Computed values

C16H8Cl2N6NiO4 (space group #2) by r2SCAN+rVV10 shifted to the HSE06 gap → refractive index at long wavelengths 1.98, electronic permittivity 3.91, refractive index at 589 nm 2.10, birefringence at long wavelengths 0.545, birefringence at 589 nm 0.695, onset of direct absorption at 1 per μm 2.15 eV
PuBiBaO6 (space group #163) by r2SCAN shifted to the HSE06 gap → refractive index at long wavelengths 2.23, electronic permittivity 4.96, refractive index at 589 nm 2.39, birefringence at long wavelengths 0.287, birefringence at 589 nm 0.397, Abbe number 7.2
Cs2Ga2O7B2 (space group #14) by r2SCAN shifted to the HSE06 gap → refractive index at long wavelengths 1.63, electronic permittivity 2.65, refractive index at 589 nm 1.64, birefringence at long wavelengths 0.014, birefringence at 589 nm 0.015, Abbe number 60
Am(BH4)2 (space group Fdd2) by r2SCAN shifted to the HSE06 gap → refractive index at long wavelengths 1.93, electronic permittivity 3.73, refractive index at 589 nm 2.25, birefringence at long wavelengths 0.070, birefringence at 589 nm 0.156, onset of direct absorption at 1 per μm 2.09 eV